Calculated properties

- BaCmF6 (No. 5): DFT-r2SCAN volume of the conventional unit cell 733.9 Å³, number of atoms in the cell 48
- Co4Cu3Ni (No. 166): DFT-PBEsol volume of the conventional unit cell (hexagonal axes, Z = 3) 259.7 Å³